DFT results

| Formula | Symmetry | Method | Remark | Result | experimental value |
|---|---|---|---|---|---|
| BeCr2O4 | Fd-3m | r2SCAN | - | largest atomic moment 2.33 μB; magnetisation 0.00 T; lead of parallel spins over the best other order -165 meV per magnetic atom | BeCr2O4 (Pnma): ordered moment = 1.55 μB (for Cr, 4.2 K, Cr I site) |
| monoclinic AuNNiO5 | C2 | r2SCAN+rVV10 | the magnetic order is undecided | largest atomic moment 1.35 μB; magnetisation 0.08 T; size of the spin polarisation at Fermi level 100 %; lead of parallel spins over the best other order 0.0 meV per magnetic atom | - |
| Sn2MoO6 | Cc | r2SCAN+U | - | largest atomic moment 1.14 μB; magnetisation 0.22 T; lead of parallel spins over the best other order 5 meV per magnetic atom | - |
| tetragonal Fe2Ga2Ge3 | P-4m2 | r2SCAN | the magnetic order is undecided | largest atomic moment 2.79 μB; magnetisation 0.48 T; size of the spin polarisation at Fermi level 36 %; lead of parallel spins over the best other order 0.0 meV per magnetic atom | - |